Computed values

Compound & Space group & Case & Functional & Volume [Å³ per atom] \\
\hline
Na2SiSe3 & C2/m & - & r2SCAN & 28.1 \\
Mg4Ir10CoNiB4 & #83 & -3.6% biaxial strain in the (001) plane & MACE-MPA-0 (machine-learned potential) & 12.4 \\